| Formula | Space group | Functional | Remark | Result |
|---|---|---|---|---|
| GeSi5 | C2/m | DFT-LDA | - | volume of the conventional unit cell (Z = 4) 483.4 Å³ |
| zinc-blende iron mononitride | - | TM | - | volume of the conventional unit cell 74.51 Å³; number of formula units Z 4 |
| Mo3W5Na16O32 | P222 | r²SCAN | - | volume of the conventional unit cell 841.7 Å³; number of formula units Z 1 |
| IrOsB2 | P-6m2 | r²SCAN | - | volume of the conventional unit cell (Z = 1) 41.96 Å³ |
| MoW2Se9 | P-3m1 | AM05 | - | volume of the conventional unit cell 358.3 Å³; number of formula units Z 1 |
| Mo2CGe | P-6m2 | DFT-LDA | - | volume of the conventional unit cell 50.23 Å³; number of formula units Z 1 |
| wurtzite GaSb | P63mc | PET-OMat-S (machine-learned potential) | - | volume of the conventional unit cell 120.1 Å³; number of atoms in the cell 4 |
| BaCd2O3 | Immm | r2SCAN+D3(BJ)-ATM | - | volume of the conventional unit cell 190.6 Å³; number of atoms in the cell 12 |
| TiF2Cl2 | Cmmm | r2SCAN+D3(BJ)-ATM | - | volume of the conventional unit cell 227.1 Å³; number of atoms in the cell 10 |
| InV2Hf | P4/mmm | GGA-PBEsol | not the ground state; doubtful | volume of the conventional unit cell (Z = 1) 66.61 Å³; volume per atom 16.65 Å³ |
| Cd2MgSe3 | Immm | MACE-MPA-0 (machine-learned potential) | - | volume of the conventional unit cell 273.9 Å³; number of formula units Z 2 |
| ordered GaGe0.5Si0.5Te | R3m | r2SCAN+rVV10 | - | volume of the conventional unit cell (hexagonal axes, 18 atoms) 487.8 Å³ |
| MgPb2SSe2 | Imm2 | PET-MAD-S 1.6 (machine-learned potential) | - | volume of the conventional unit cell (Z = 2) 307.0 Å³; volume per atom 25.58 Å³ |
| VRbTeO6 | Ima2 | r2SCAN+U | - | volume of the conventional unit cell (Z = 4) 505.4 Å³ |
| Sr3BaRa2Se6 | Cm | PET-MAD-S 1.6 (machine-learned potential) | - | volume of the conventional unit cell 833.1 Å³; number of formula units Z 2; volume per atom 34.71 Å³ |
| Zn2RhBa | R-3m | HSE | - | volume of the conventional unit cell (hexagonal axes) 287.0 Å³; number of atoms in the cell 12 |